Computed values

Na2AlIO6 (Fm-3m, #225) by r2SCAN+rVV10 → cell volume V 416.0 Å³, number of formula units Z 4, volume per atom 10.40 Å³
zinc-blende CdS by PBEsol → cell volume V 198.5 Å³, number of formula units Z 4